| compound | symmetry | theory | average bond length from N to its 4 closest atoms [Å] | average bond length from As to its 4 closest atoms [Å] |
|---|---|---|---|---|
| In₄AsN₂P | Cm | DFT (r2SCAN) | 2.248 | 2.557 |